Within r2SCAN, Bi2TaAsO8 (P2/c) is found to have a mean electron effective mass of 0.76 m_e.

Within HSE06+D3(BJ), C8H6Cl4 (P-1) (remark: doubtful) is found to have a mean electron effective mass of 2.35 m_e.

Within PBEsol, Zn2SnSiP4 (I-4) is found to have a mean electron effective mass of 0.39 m_e.

Mg4TeSe2S (P-4m2) was studied in r2SCAN+rVV10, where its mean electron effective mass equals 0.25 m_e.